Calculated properties

## AlB7N8 (space group Pmm2)
PBE+D3(BJ) results
unit cell volume (16 atoms): 155.3 Å³

## ScZr2Au6 (space group C2/m)
PET-MAD-S 1.6 (machine-learned potential) results
volume of the unit cell: 338.5 Å³
number of atoms in the cell: 18